crystal, symmetry, system, measured, theory, result
BaCu2Bi2, P4/nmm, -, -, r2SCAN+rVV10, heat of formation -0.40 eV per atom
CaAu5Ga2, Immm, -, -, DFT (r2SCAN), average Bader volume of Ca 14.5 Å³; average Bader volume of Au 23.0 Å³; average Bader volume of Ga 14.2 Å³
TbOs4B4, P42/n, -, -, r2SCAN+rVV10, maximum plasma energy ħω_p 2.10 eV; ratio of the largest to the intermediate principal plasma frequency 1.0
Y2O2(O2), C2/m, H interstitial defect (H_i), -, hybrid DFT (HSE06), ε(−/+) − E_v 2.26 eV; E_c − ε(−/+) 3.49 eV
zirconium monosulfide, I41md, -, -, DFT (r2SCAN), NN Zr–S separation 2.64 Å
Ba8Al, I4/mmm, -, -, DFT (r2SCAN), calculated energy gap 0.00 eV
ordered SnSe0.25S0.75, Pm, -, -, HSE06 + SOC, 600 K conductivity-to-relaxation-time ratio (undoped) 0.00039 ×10¹⁸ per Ω m s; 900 K conductivity-to-relaxation-time ratio (undoped) 0.016 ×10¹⁸ per Ω m s
Sc6Ir3NiPd2, Cmmm, -, -, DFT (r2SCAN), average distance between Ni and its 14 nearest neighbours 2.982 Å
KBaIrH6, F-43m, -, -, DFT (r2SCAN), electron band mass 0.77 m_0
TbS2, P4/nmm, (110) surface, -, r2SCAN+rVV10, work function 4.09 eV
InAl2Ga3Se5S, Cm, -, -, r2SCAN+D3(BJ), average distance between Ga and its 4 nearest neighbours 2.459 Å; average distance between Al and its 4 nearest neighbours 2.455 Å
Pd3Ag3Zn2Al4(01-14) surface, P-3m1, -, -, DFT (r2SCAN), surface energy σ 1.10 J m⁻²
EuNp4N5, R-3m, -, -, hybrid DFT (HSE06), calculated energy gap 0.00 eV
Ba3U4O12, C2/m, -, -, r2SCAN+U, average volume per atom 17.7 Å³/atom
Ca2NI, P63/mmc, p-type carriers, -, HSE06 + SOC, maximum power factor per unit relaxation time (PF/τ) for Seebeck magnitudes ≥ 100 μV/K at 300 K 2.9 ×10¹⁰ W/(m K² s)
δ-AuSn, P63/mmc, -, "a = 4.323, c = 5.517 Å (δ)", DFT (r2SCAN), a-axis lattice constant 4.359 Å; cell length c 5.600 Å
rhombohedral double perovskite Ba2BiSbO6, -, -, -, DFT (r2SCAN), heat of formation -2.24 eV per atom
RbAuSe, Cmcm, "Ba on Rb's site, in the growth that favours it most", -, r2SCAN+rVV10 with HSE06 band edges, "formation energy (charge +1, Fermi level at VBM) 0.01 eV; formation energy (charge -1, Fermi level at VBM) 4.53 eV"
SrRhZn3, C2/m, -, -, DFT (r2SCAN), 450 nm reflectance 53 %; 550 nm reflectance 57 %; 633 nm reflectance 61 %; 650 nm reflectance 61 %
Ba4SrAu2O8, I4/mmm, -, -, r2SCAN + SOC, number density of carriers of each sign without doping at 900 K 1.1e+16 cm^-3
Cu6ScO8, Fm-3m, -, -, DFT (r2SCAN), average volume per atom 12.5 Å³/atom
Ti4VGa3, I4/mcm, -, -, DFT (r2SCAN), absolute value of the nuclear quadrupole coupling constant of vanadium 4.66 MHz; highest V NQR frequency 0.998 MHz
EuCrTeO6, P-31c, -, -, DFT (r2SCAN), heat of formation -2.17 eV per atom
NbW, Amm2, -, -, DFT (r2SCAN), maximum first-shell Nb–neighbour separation r_max 3.292 Å